First-principles data

* monoclinic indium gallium zinc oxide (space group P2/m), F_{O}–N_{O} center, alloy in an ordered configuration: HSE (remark: shallow levels aren't counted) lowest charge at which the defect is stable 0 e
* zinc-blende SiGe, C_{Si}–V_{Ge} center, alloy in an ordered configuration: HSE (remark: C_Si–v_Ge(-2) can rearrange into a lower defect; shallow levels aren't counted) lowest charge at which the defect is stable -2 e
* wurtzite aluminium nitride, C_{N}–Ga_{Al} center: HSE (remark: shallow levels aren't counted) lowest charge at which the defect is stable -1 e
* monoclinic ZrO2 (space group P21/c), C on O's site: HSE (remark: shallow levels aren't counted) lowest charge at which the defect is stable -2 e
* anatase titanium(IV) oxide, point defect V_{Ti}: HSE (remark: shallow levels aren't counted) lowest charge at which the defect is stable -4 e
* CuAu-I ordered GaInAs2, Te_{As}–H_{i} center, alloy in an ordered configuration: HSE (remark: the host may rearrange around Te_As–H_i(0); shallow levels aren't counted) lowest charge at which the defect is stable 0 e
* rutile tin(IV) oxide (space group P42/mnm), Ga_{Sn}–Zn_{Sn} center: HSE (remark: shallow levels aren't counted) lowest charge at which the defect is stable -3 e